First-principles data

compound & space group & case & method & remark & result \\
\hline
V$_3$B$_2$(100)/CaSc$_2$O$_4$(100) interface & - & - & r2SCAN+rVV10 & this method failed a lab check: work of separation & work per unit area to separate the interface into two free surfaces 2.20 J m⁻² \\
Ba$_3$IrKO$_6$ & R$\bar{3}$c & - & DFT-r2SCAN & - & average K Bader charge 0.79 e; average Ba Bader charge 1.55 e; average Ir Bader charge 1.89 e; average O Bader charge -1.22 e \\
Ba8Sb5Te & I-4 & - & r2SCAN+rVV10 & - & bare plasma frequency ω$_{pl}$ 1.26 eV; rms electron group velocity at E$_F$ 1.82 ×10⁵ m/s; interconnect figure of merit ρλ 63.8 ×10⁻¹⁶ Ω m²; ħω_p,min 1.24 eV; maximum plasma energy ħω_p 1.31 eV; resistivity–mean free path product along the best axis 58.8 ×10⁻¹⁶ Ω m² \\
Cs$_3$F$_{16}$O$_2$P$_3$ & P$\bar{1}$ & (1$\bar{2}$0) surface plane & r2SCAN+rVV10 & - & surface energy γ 0.23 J m⁻² \\
CdSnAs$_2$(100)/cubic CdS(100) interface, coincidence cell 2 & - & - & r2SCAN+rVV10 with dielectric-dependent hybrid r2SCAN band edges & not checked against measurements & band offset VBM(film) − VBM(substrate) 1.40 eV; band offset CBM(film) − CBM(substrate) -1.02 eV \\
ordered Sc$_{0.5}$Al$_{0.5}$N & P4/mmm & +2.4% biaxial strain parallel to (001) & DD-r2SCANH & - & calculated lowest direct band-gap energy E$_{dir}$ 1.916 eV \\
ordered Mg$_{0.2}$Zn$_{0.8}$Se$_{0.6}$Te$_{0.4}$ & Cm & +2% biaxial strain parallel to (001) & DFT-HSE06 & - & calculated lowest direct band-gap energy E$_{dir}$ 2.185 eV \\
Cu$_2$RhSc & I4/mmm & - & DFT-r2SCAN & - & bare plasma frequency ω$_{pl}$ 4.03 eV; rms electron group velocity at E$_F$ 5.72 ×10⁵ m/s; interconnect figure of merit ρλ 18.7 ×10⁻¹⁶ Ω m²; ħω_p,min 3.74 eV; maximum plasma energy ħω_p 4.56 eV; resistivity–mean free path product along the best axis 14.7 ×10⁻¹⁶ Ω m² \\
Al$_{29}$Ti$_{9.2}$O$_{61.8}$ glass & - & - & r2SCAN+rVV10 & a learned potential made the glass & c$_v$ (harmonic, 500 K) 0.951 J/(g K); c$_v$ (harmonic, 600 K) 0.999 J/(g K) \\
ScNbO4 & C2/c & - & DFT-r2SCAN & without LO-TO splitting & ω$_{max}$(Γ) 808 cm^-1 \\
Cr$_2$IrNi & P4/mmm & - & DFT-r2SCAN & - & G 130 GPa; E-modulus 319 GPa; lateral contraction ratio ν 0.23; theoretical density 11.7 g/cc; hydrostatic bulk modulus 197 GPa; universal anisotropy index A^U 0.75 \\
BiI$_2$PSr$_4$ & P2/m & - & r2SCAN+rVV10 & - & calculated E$_g$^dir (with SOC) 0.84 eV \\